Simulation summary

interface between Nb4N5 and Ge(001) by r2SCAN meta-GGA => γ_int 1.79 J/m²
MoNi3 on H-terminated diamond(111) by r2SCAN meta-GGA => γ_int 1.25 J/m²
interface between ZrPd3 and GaN(0001) by r2SCAN meta-GGA => γ_int 1.51 J/m²
interface between W2B and 6H-SiC(000-1) by r2SCAN meta-GGA => γ_int 2.85 J/m²